DFT results

Pt4GeS4Se [R3m]; PET-OMat-S (machine-learned potential); ΔH_f: 0.02 eV atom⁻¹
Mn2FeV3O8 [R3m]; BEEF-vdW; ΔH_f: -1.95 eV atom⁻¹
Sr-Ca-Pt-Ga compound SrCaPt2Ga4 [Amm2]; DFT-PBEsol; ΔH_f: -0.76 eV atom⁻¹
KAlF4 [P4/mbm]; DFT (r2SCAN); ΔH_f: -3.65 eV atom⁻¹